Computed values

When Ca2FeN2 (Pnma, #62) is calculated with r²SCAN, the energy above the convex hull is 88 meV/atom, the cohesive energy is 4.49 eV/atom and the ρ is 3.44 g/cc.
We ran r²SCAN on HeSiO2 (R-3c) and found that its energy above the convex hull is 19 meV/atom, its cohesive energy is 4.83 eV/atom and its ρ is 2.15 g/cc.
When Bi4CoFe3O12 (P1, #1) is calculated with r2SCAN+U, the energy above the convex hull is 18 meV/atom, the ρ is 7.72 g/cc and the E_form (SOC) is -1.371 eV/atom.
We ran r²SCAN on LiSbTeO6 (P-31c, #163) and found that its energy above the convex hull is 0.0 meV/atom, its cohesive energy is 4.05 eV/atom, its ρ is 5.32 g/cc and its E_form (SOC) is -1.435 eV/atom.
When K2InPuBr6 (P2_1/c, #14) is calculated with r2SCAN+rVV10, the energy above the convex hull is 51 meV/atom, the cohesive energy is 3.41 eV/atom, the ρ is 4.33 g/cc and the E_form (SOC) is -1.692 eV/atom.
When Mn6O7F5 (C2, #5) is calculated with r2SCAN+U, the energy above the convex hull is 45 meV/atom and the ρ is 4.61 g/cc.
When GdDyZn2As2O2 (P4mm, #99) is calculated with r²SCAN (remark: 4f levels left out), the energy above the convex hull is 1 meV/atom, the ρ is 7.58 g/cc and the total magnetic moment without the Dy 4f contribution is 0.00 μB per formula unit.
We ran r2SCAN+rVV10 on Pu3Br3Cl5 (P-62m, #189) and found that its energy above the convex hull is 93 meV/atom, its cohesive energy is 4.22 eV/atom, its ρ is 5.06 g/cc and its E_form (SOC) is -2.146 eV/atom.
We ran r²SCAN on RbY2Cu3S5 (Cmcm, #63) and found that its energy above the convex hull is 6 meV/atom, its cohesive energy is 4.67 eV/atom and its ρ is 4.51 g/cc.
When Sr2InIrO6 (C2/m, #12) is calculated with r²SCAN, the energy above the convex hull is 11 meV/atom, the cohesive energy is 5.09 eV/atom, the ρ is 7.31 g/cc and the E_form (SOC) is -2.085 eV/atom.
When Rb2CuI3 (C2/c) is calculated with r2SCAN+rVV10, the energy above the convex hull is 24 meV/atom, the cohesive energy is 2.87 eV/atom, the ρ is 4.33 g/cc and the E_form (SOC) is -1.167 eV/atom.
When Nb2Rh2GaBi (I-42d, #122) is calculated with r²SCAN, the energy above the convex hull is 49 meV/atom, the cohesive energy is 5.24 eV/atom, the ρ is 9.68 g/cc and the E_form (SOC) is -0.408 eV/atom.